crystal  space group  functional  result
Ca2Er3Te6  C2/m  r2SCAN  plasma energy in r2SCAN 2.68 eV; resistivity at 300 K of a square wire 8 nm wide in r2SCAN 79.2 μΩ cm; phonon-limited resistivity at 77 K by Ziman's formula in r2SCAN 6.95 μΩ cm; Drude lifetime of the electrons at 300 K in r2SCAN 19.4 fs; rise of the phonon-limited resistivity with temperature at 300 K in r2SCAN 0.348 % per K; ratio of the highest to the lowest resistivity by direction in r2SCAN 1.24
TiNbB₄  #63  r2SCAN  plasma energy in r2SCAN 6.61 eV; resistivity at 300 K of a square wire 8 nm wide in r2SCAN 16.5 μΩ cm; phonon-limited resistivity at 77 K by Ziman's formula in r2SCAN 0.26 μΩ cm; Drude lifetime of the electrons at 300 K in r2SCAN 18.7 fs; rise of the phonon-limited resistivity with temperature at 300 K in r2SCAN 0.507 % per K; ratio of the highest to the lowest resistivity by direction in r2SCAN 1.13
Hf₄ZnN₂  #63  r2SCAN  plasma energy in r2SCAN 3.61 eV; resistivity at 300 K of a square wire 8 nm wide in r2SCAN 26.5 μΩ cm; phonon-limited resistivity at 77 K by Ziman's formula in r2SCAN 3.97 μΩ cm; Drude lifetime of the electrons at 300 K in r2SCAN 13.8 fs; rise of the phonon-limited resistivity with temperature at 300 K 0.389 % per K; ratio of the highest to the lowest resistivity by direction in r2SCAN 2.15
InSb2Te4  R-3m  r2SCAN  plasma energy in r2SCAN 2.54 eV; resistivity at 300 K of a square wire 8 nm wide in r2SCAN 251.1 μΩ cm; phonon-limited resistivity at 77 K by Ziman's formula in r2SCAN 60.75 μΩ cm; Drude lifetime of the electrons at 300 K in r2SCAN 2.9 fs; rise of the phonon-limited resistivity with temperature at 300 K in r2SCAN 0.338 % per K; ratio of the highest to the lowest resistivity by direction in r2SCAN 1.77